Simulation summary

formula & space group & theory & spin-spiral energy gain over the lowest collinear state [meV per magnetic atom] & modulation period of the spiral spin structure [Å] & canting angle from collinear alignment of the spin spiral's closest spins that rotate relative to each other [degrees] & spin-spiral rotation angle per unit length [° per nm] \\
\hline
CaMnBeP$_{2}$ & P4/nmm & r2SCAN meta-GGA & 5.1 & 20 & 48 & 180 \\